- CuMoO₄-III: r2SCAN, with HSE06's ε∞ static dielectric constant 15
- α-cristobalite GeO₂ in P4₁2₁2, Sb(Ge) center, substitution level 1/8: PET-OMat-S (machine-learned potential) substitution energy 2.2 eV
- PbBi₂F₈ in C2/m: r2SCAN meta-GGA energy above hull 33 meV/atom, cohesive energy 3.89 eV/atom, density 8.06 g/cm³, formation energy with spin-orbit coupling -2.428 eV/atom
- HgBeZn2S2Se2 in P2: HSE06 hybrid DFT calculated smallest direct gap 2.082 eV
- Zr2RhAu6 in C2/m: r2SCAN meta-GGA wavelength (dip in reflectance) 420 nm, reflectance (dip in reflectance) 48 %
- Y₄Au₃In in P4/mmm: r2SCAN meta-GGA volume 24 Å³ per atom
- Cs₅Au₄I in P4/mmm: r2SCAN with spin–orbit coupling valence spin splitting 0.00 meV, valence spin splitting coefficient α 0.00 eV Å, conduction spin splitting 0.00 meV, conduction spin splitting coefficient α 0.00 eV Å
- Ru₃Rh₂NiAl₂ in P4/mmm: DFT (PBEsol) formation energy -0.2 eV per atom
- Pn-3m Cu2O(110) on I-42d ZnSnSb2(100): r2SCAN+rVV10 work of separation 0.858 J/m², shortest distance across 2.39 Å, interface dipole 0.286 eV
- BaLa2YRu in P4/mmm: r2SCAN meta-GGA mean Bader charge (Ba) 0.63 e, mean Bader charge (La) 0.62 e, mean Bader charge (Y) 0.63 e, mean Bader charge (Ru) -2.44 e
- Pd₁₂NiSn₃ in P4/mmm, neutral V(Pd) center (site 1 of 5), cell size N_atoms = 32: r2SCAN meta-GGA mean outward shift of the defect site's first shell of neighbours -0.075 Å, largest shift of a host atom 0.122 Å
- CaPtAu₂ in P4/mmm: r2SCAN+SOC formation energy -0.6 eV per atom